Compound & Space group & Functional & Result \\
\hline
orthorhombic Ba1 In2 Pd1 & Cmcm & PET-MAD-S 1.6 (machine-learned potential) & volume of the unit cell (Z = 4) 448.6 Å³ \\
tetragonal Al4 Ba1 & I4/mmm & r2SCAN meta-GGA & volume of the unit cell (10 atoms) 236.3 Å³ \\